{"compound": "BaSn(AsO4)2", "space_group": "No. 12", "system": "(11-2) slab, O termination above O and O, from the bulk band edges", "method": "r²SCAN", "surface ionization energy [eV]": 8.08}
{"compound": "Ba2InGaO5", "space_group": "No. 74", "system": "(130) slab, a half-occupied layer of Ga termination above O, from the bulk band edges", "method": "r²SCAN", "surface ionization energy [eV]": 4.51}
{"compound": "Cd5S4Te", "space_group": "I-4m2", "system": "(100) surface, 6.3 Å film", "method": "HSE12", "surface ionization energy [eV]": 5.82}
{"compound": "tetragonal lanthanum iron oxyarsenide", "system": "(102) slab, FeO termination above As, from the bulk band edges", "method": "r²SCAN", "surface ionization energy [eV]": 3.58}
{"compound": "dibismuth tricarbonate", "space_group": "No. 199", "system": "(110) slab, a half-occupied layer of CO termination above O, from the bulk band edges", "method": "HSE", "surface ionization energy [eV]": 7.70}
{"compound": "Ba4Cu2O7", "space_group": "No. 14", "system": "(10-1) slab, Ba termination above O, O and CuO, from the bulk band edges", "method": "HSE", "surface ionization energy [eV]": 4.23}
{"compound": "Mg3ZnO4", "space_group": "No. 123", "system": "(111) slab, ZnO termination above MgO, from the bulk band edges", "method": "r²SCAN", "surface ionization energy [eV]": 4.95}
{"compound": "barium metatitanate", "space_group": "No. 12", "system": "(001) slab, 18.1-Å-thick slab", "method": "GAM", "surface ionization energy [eV]": 5.91}
{"compound": "Be2SeS", "space_group": "No. 122", "system": "(102) slab, Be2SeS termination above Be2SeS, from the bulk band edges", "method": "HSE", "surface ionization energy [eV]": 6.73}
{"compound": "CaS2C2O6F6", "space_group": "No. 148", "system": "2D sheet, layer number N = 1", "method": "r2SCAN+D3(BJ)", "surface ionization energy [eV]": 8.30}
{"compound": "CsDyMo2O8", "space_group": "No. 13", "system": "(10-1) slab, a half-occupied layer of O termination above O, from the bulk band edges", "method": "HSE", "remark": "4f levels left out", "surface ionization energy [eV]": 8.50}
{"compound": "Cu2InAlSe4", "space_group": "No. 82", "system": "(101) slab, Cu termination above Se and Cu, from the bulk band edges", "method": "HSE", "surface ionization energy [eV]": 5.73}
{"compound": "CdZnSe2", "space_group": "No. 62", "system": "(001) slab, Se termination above Cd, from the bulk band edges", "method": "HSE", "surface ionization energy [eV]": 5.97}
{"compound": "tetragonal dimagnesium cobalt pentahydride", "system": "(101) slab, Mg2H3 termination above 2 H, from the bulk band edges", "method": "r²SCAN", "surface ionization energy [eV]": 3.11}
{"compound": "CdZn3O4", "space_group": "Pmn21", "system": "(100) surface, ending in O over 2 Zn, from the bulk band edges", "method": "HSE", "surface ionization energy [eV]": 7.22}
{"compound": "HgSi2O4", "space_group": "No. 164", "system": "(0001) slab", "method": "r²SCAN", "surface ionization energy [eV]": 3.43}
{"compound": "calcium metastannate", "system": "(110)-cut slab, thickness: approx. 12 Å, indexing: ordered cell, substitution: Ba for outermost Ca", "method": "HSE", "remark": "doubtful: the cells may differ in a second way, such as a distortion that only some of them made, so their differences needn't come from the stated change", "ionization energy [eV]": 5.38}
{"compound": "Ba2Mn2OSe2F2", "space_group": "I4/mmm", "system": "(103) surface, ending in half a plane of MnO over Se, from the bulk band edges", "method": "r²SCAN", "surface ionization energy [eV]": 3.76}
{"compound": "Sr2AgAuO4", "space_group": "C2/m", "system": "(110) surface, ending in half a plane of SrAg over O, from the bulk band edges", "method": "r²SCAN", "surface ionization energy [eV]": 2.65}
{"compound": "calcium manganese diphosphate", "space_group": "No. 2", "system": "(110) slab, 2 O termination above Mn, from the bulk band edges", "method": "HSE", "surface ionization energy [eV]": 7.68}
{"compound": "Bi3GaS6", "space_group": "No. 36", "system": "(130) slab, S termination above BiS, from the bulk band edges", "method": "HSE", "surface ionization energy [eV]": 6.15}
{"compound": "MgB2C2", "space_group": "No. 64", "system": "(112) slab, a half-occupied layer of B4C2 termination above C, from the bulk band edges", "method": "r²SCAN", "surface ionization energy [eV]": 4.87}
{"compound": "VOF3", "system": "sheet", "method": "LDA", "ionization energy [eV]": 10.09}
{"compound": "tetragonal gadolinium orthoniobate", "system": "(101) slab, GdO termination above O, from the bulk band edges", "method": "HSE", "surface ionization energy [eV]": 6.49}